Calculations on CuIn2AsTe2 [Cc] with DFT-HSE06 yield a net magnetic moment of 0.00 μB per formula unit.
Calculations on Ni$_{2}$CuAgC$_{8}$N$_{8}$ [Amm2, #38] with DFT (LDA) (remark: doubtful: the run may have ended in a false, metastable or unconverged electronic or spin state) yield a magnetic moment of 0.00 μB/formula unit.
With r2SCAN0, we obtain for LiBaP$_{3}$O$_{9}$·3H$_{2}$O [P$\bar{1}$, #2] a magnetic moment of 0.00 μB per formula unit.
Calculations on nickel gold phosphide (Ni$_{2}$Au$_{7}$P) [P6$_{3}$/mmc, #194] with DFT-r2SCAN yield a net magnetic moment per f.u. of 0.00 μB.